First-principles data

DFT (r2SCAN) gives GaAlAsBi (P3m1, No. 156) (using the GaAlAsSb cell parameters) an average nearest-neighbor distance of 2.518 Å and an average distance from the Bi site to its 4 nearest neighbors of 2.638 Å.
DFT (r2SCAN) predicts that CaLa2Se4 (Fd-3m) (on the lattice of SrLa2Se4) has an average nearest-neighbor distance of 2.969 Å and an average distance from the Ca site to its 4 nearest neighbors of 2.935 Å.
rVV10 gives C24H16F4I2N2 (P-1, No. 2) (under uniaxial strain of +2.4% in the [010] direction, other dimensions fixed) an average nearest-neighbor distance of 1.244 Å, a distance from carbon to the closest atom in its first coordination shell of 1.088 Å and a longest center-to-vertex distance in the C coordination polyhedron of 1.511 Å.
DFT (r2SCAN) predicts that TiLi2 (P6/mmm, No. 191) (using the TiAg2 cell parameters) has an average nearest-neighbor distance of 2.694 Å and an average distance from the Li site to its 11 nearest neighbors of 2.867 Å.
DFT (r2SCAN) gives W4Si3Ge (C2/m) (on the lattice of Ti4Si3Ge) an average nearest-neighbor distance of 2.531 Å and an average distance from the W site to its 12 nearest neighbors of 2.783 Å.
DFT (r2SCAN) predicts that La2OsPd (Amm2) (remark: doubtful: two programs disagree under PBEsol) has an average nearest-neighbor distance of 2.980 Å, an a-axis lattice constant of 4.692 Å, a unit-cell edge length b of 3.806 Å, a unit cell dimension c of 10.85 Å and a mean distance between the Os site and its first-shell neighbors of 2.940 Å.
DFT (PBEsol) gives a film with its surfaces parallel to the (11-20) planes of TiMoC (thickness ~8 Å, Al replacing the outermost Ti atoms) an average nearest-neighbor distance of 2.029 Å, a z_max − z_min of the atomic positions of 6.023 Å and a distance from a substituted site to the nearest host atom in the film of 2.055 Å.
DFT (r2SCAN) predicts that Ti3MoSe6 (R-3) (on the lattice of Zr3MoSe6) has an average nearest-neighbor distance of 2.596 Å and a mean distance between the Ti site and its first-shell neighbors of 2.678 Å.
DFT (r2SCAN) predicts that the (010) surface of Cu2InSeS2 (Cc) (5.8 Å film) has an average nearest-neighbor distance of 2.285 Å, a film thickness t from the outermost nuclear positions of 4.173 Å and a shortest interatomic contact of 2.227 Å.
DFT (r2SCAN) gives Ge5Si7 (P3m1, No. 156) (using the Sn5Si7 cell parameters) an average nearest-neighbor distance of 2.553 Å and an average distance from the Ge site to its 4 nearest neighbors of 2.575 Å.
DFT (r2SCAN) predicts that Ga2AlN3 (Imm2, No. 44) (ε_biax = +2% in the (001) plane, all other strains zero) has an average nearest-neighbor distance of 1.932 Å, a distance from aluminum to the closest atom in its first coordination shell of 1.908 Å and a longest center-to-vertex distance in the Al coordination polyhedron of 1.920 Å.
DFT (r2SCAN) gives Y6AlGaN2 (Fm-3m, No. 225) (shear strain of +6.75% between the [110] and [001] directions) an average nearest-neighbor distance of 2.558 Å, a distance from gallium to the closest atom in its first coordination shell of 3.281 Å and a longest center-to-vertex distance in the Ga coordination polyhedron of 3.442 Å.
DFT (PBEsol) predicts that the (100) surface of V4Pd (Fmmm) (6.1 Å film) has an average nearest-neighbor distance of 2.427 Å, a film thickness t from the outermost nuclear positions of 4.942 Å and a shortest interatomic contact of 2.386 Å.
DFT (PBEsol) predicts that Cu4Al (R-3m, No. 166) (shear strain of +1.8% between the [0001] and [11-20] directions) has an average nearest-neighbor distance of 2.512 Å, a distance from copper to the closest atom in its first coordination shell of 2.495 Å and a longest center-to-vertex distance in the Cu coordination polyhedron of 2.613 Å.
DFT (r2SCAN) gives SrFe2O6 (P-31m, No. 162) (using the SrRu2O6 cell parameters) an average nearest-neighbor distance of 1.976 Å and an average distance from the Fe site to its 6 nearest neighbors of 1.899 Å.
DFT (r2SCAN) predicts that Co4AlIn2Ge (Pmmm, No. 47) (ε_biax = +4.5% in the (001) plane, all other strains zero) has an average nearest-neighbor distance of 2.586 Å, a distance from cobalt to the closest atom in its first coordination shell of 2.501 Å and a longest center-to-vertex distance in the Co coordination polyhedron of 3.176 Å.
DFT (r2SCAN) gives Pd2Al (P63/mmc, No. 194) (using the Pd2Pb cell parameters) an average nearest-neighbor distance of 2.752 Å and an average distance from the Al site to its 11 nearest neighbors of 2.920 Å.
DFT (r2SCAN) gives the (001) surface of Pt2Ag (P21/m, No. 11) (t_film = 8.3 Å) an average nearest-neighbor distance of 2.694 Å, a film thickness t from the outermost nuclear positions of 7.096 Å and a shortest interatomic contact of 2.603 Å.
DFT (r2SCAN) predicts that Sr2TaZrO6 (R-3) (on the lattice of Ca2TaZrO6) has an average nearest-neighbor distance of 2.097 Å and an average distance from the Sr site to its 6 nearest neighbors of 2.686 Å.
DFT (r2SCAN) predicts that the (110) surface of TaPt (Cmcm, No. 63) (t_film = 10.8 Å) has an average nearest-neighbor distance of 2.653 Å, a film thickness t from the outermost nuclear positions of 9.636 Å and a shortest interatomic contact of 2.614 Å.
DFT (r2SCAN) gives the (010) surface of B3NPAs (Cm, No. 8) (t_film = 5.9 Å) an average nearest-neighbor distance of 1.698 Å, a film thickness t from the outermost nuclear positions of 5.011 Å and a shortest interatomic contact of 1.417 Å.
r2SCAN+D3(BJ) predicts that a sheet of Hf3ZrSe6Te2 (Cm) (1 layer) has an average nearest-neighbor distance of 2.701 Å, a z_max − z_min of the atomic positions of 3.469 Å, an a-axis lattice constant of 3.824 Å and a unit-cell edge length b of 13.24 Å.
HSE06+D3 gives Sr2SeI2 (P-3m1, No. 164) (using the Sr2TeI2 cell parameters) an average nearest-neighbor distance of 3.259 Å and an average distance from the Se site to its 6 nearest neighbors of 3.240 Å.
hybrid DFT (HSE06) gives PbHfS3 (R3c, No. 161) (ε_biax = -2.4% in the (0001) plane, all other strains zero) an average nearest-neighbor distance of 2.539 Å, a distance from lead to the closest atom in its first coordination shell of 2.873 Å and a longest center-to-vertex distance in the Pb coordination polyhedron of 2.951 Å.